Within AM05, Ir4GaSn2Pb [No. 187] ((1+1) SL) is found to have an electronic density of states near the Fermi level (within about 0.4 eV) of 0.494 states/eV per atom.